First-principles data

formula & space group & theory & result \\
\hline
monoclinic Ag1 Cu3 In1 & No. 12 & DFT (r2SCAN) & distance to the convex hull 71 meV per atom; cohesive energy of the solid 3.35 eV per atom; total DOS at the Fermi energy 0.27 per eV per atom; unrenormalized Sommerfeld coefficient γ$_{0}$ 3.15 mJ/(mol K²); volumetric mass density 9.27 g/cm3 \\
tetragonal Mg1 Ni1 O2 & No. 141 & r2SCAN+U & constant-volume heat capacity (Cv, 50 K) 4.0 J/(mol K); constant-volume heat capacity (Cv, 100 K) 22.0 J/(mol K); constant-volume heat capacity (Cv, 200 K) 58.4 J/(mol K); constant-volume heat capacity (Cv, 298 K) 76.8 J/(mol K); constant-volume heat capacity (Cv, 600 K) 93.2 J/(mol K); constant-volume heat capacity (Cv, 1000 K) 97.2 J/(mol K) \\